According to r2SCAN, the (10-11) surface of MnBe2 (P63/mmc) (terminated by Mn over 2 Be) has a work function of 4.21 eV. At the r2SCAN level, Sc2WO6 (P321) shows a net magnetic moment of 0.00 μB per atom. At the r2SCAN level, Hf3ZrRh2 (P4mm) shows a wavelength (dip in reflectance) of 720 nm and a reflectance (dip in reflectance) of 52 %. At the r2SCAN level, ScMgRh2Ga2 (P-3m1) shows a nearest neighbours (Rh–Ga) of 2.53 Å, a nearest neighbours (Mg–Rh) of 2.72 Å and a nearest neighbours (Sc–Ga) of 2.86 Å.